Computed values

r2SCAN predicts that Hf5ZrN5 in C2/m has a colour parameter L* of 83, a CIELAB a* (+ red, − green) of -1, a b* value of 6 and a metric chroma C*ab of 6. r2SCAN+U gives ZnAlMoO4 in Cmcm an Al NQCC (absolute value) of 6.22 MHz, a highest nuclear quadrupole resonance frequency of aluminum of 1.83 MHz, an EFG Vzz (Mo) of -7.54 ×10²¹ V/m², an asymmetry parameter of the electric field gradient at Mo of 0.38, a Mo NQCC (absolute value) of 4.01 MHz and a highest nuclear quadrupole resonance frequency of molybdenum of 1.17 MHz. r2SCAN predicts that monoclinic Sc8Ni2Pt in No. 12 has an EFG Vzz (Ni) of -2.52 ×10²¹ V/m², an asymmetry parameter of the electric field gradient at Ni of 0.08, a Ni NQCC (absolute value) of 9.85 MHz and a highest nuclear quadrupole resonance frequency of nickel of 4.93 MHz. r2SCAN+rVV10 gives monoclinic SrSnSe2 in No. 8 (remark: has imaginary modes; without LO-TO splitting) a maximum zone-center phonon frequency (no LO-TO splitting) of 162 cm-1. r2SCAN+rVV10 predicts that monoclinic C7H10N2 in No. 14 has a volume per atom of 9 Å3/atom. PET-OMat-S (machine-learned potential) predicts that tetragonal TiNbCu4Al2 in No. 123 (+2% biaxial strain parallel to (001)) has a volume per atom of 14 Å3/atom. r2SCAN gives a neutral F vacancy defect in hexagonal Sr5V3O12F in No. 176 (F-rich) a formation energy before relaxation of 6.67 eV and a net moment change of 1 μB. r2SCAN predicts that monoclinic La6AsP3Se2 in No. 5 (+0.8% biaxial strain parallel to (100)) (remark: without LO-TO splitting) has a maximum zone-center phonon frequency (no LO-TO splitting) of 255 cm-1.